{"formula": "CaF2", "case": "Ca migration by the vacancy mechanism, fluorite-type, charge -2", "xc": "r2SCAN", "remark": "not checked against measurements", "Em (shortest jump, 3.85 Å) [eV]": 2.19}
{"formula": "gallium phosphide", "case": "W diffusing interstitially, q = 0", "xc": "RPA+ on HSE06's orbitals", "remark": "If the spin changes on the way, to 2 unpaired electrons, the barrier in r2SCAN in the smaller cell could be as low as 2.00 eV; If the spin changes on the way, to 4 unpaired electrons, the barrier in r2SCAN could be as low as 1.76 eV; If the spin changes on the way, to 4 unpaired electrons, the barrier in HSE06 could be as low as 1.84 eV", "migration energy barrier for 3D percolation [eV]": 2.38}
{"formula": "zircon-type ZrSiO₄", "case": "Cl diffusing interstitially, q = +1", "xc": "RPA+ on r²SCAN's orbitals", "remark": "this method missed its lab check", "E_mig for diffusion along [0 0 1] [eV]": 0.31}
{"formula": "bixbyite indium(III) oxide", "case": "Cu diffusing interstitially, q = +1", "xc": "CCSD(T) embedded in RPA+", "remark": "this method missed its lab check", "migration energy barrier for 3D percolation [eV]": 0.30}
{"formula": "rutile germania", "sg": "P4₂/mnm", "case": "Ar diffusing interstitially, q = 0", "xc": "HSE06", "migration barrier height along [0 0 1] [eV]": 0.17}
{"formula": "silicon", "case": "Zn diffusing interstitially, q = 0", "xc": "HSE06", "migration energy (Em) for three-dimensional transport [eV]": 1.01}
{"formula": "LiTaO3", "case": "Ag migration by the interstitial mechanism, rhombohedral, charge +2, unpaired electrons: 1", "xc": "r2SCAN", "remark": "this method missed its lab check", "activation energy for migration in the (0 0 1) plane [eV]": 1.62}
{"formula": "zinc-blende gallium nitride", "case": "Ga vacancy hopping, ion charge: 3, path: the easiest", "xc": "HSE06 on a learned potential's paths", "migration energy [eV]": 2.13}
{"formula": "bulk 2H-tungsten disulfide", "sg": "P6₃/mmc", "case": "Ag diffusing interstitially, q = +1", "xc": "r2SCAN", "(0 0 1) in-plane migration barrier [eV]": 0.55}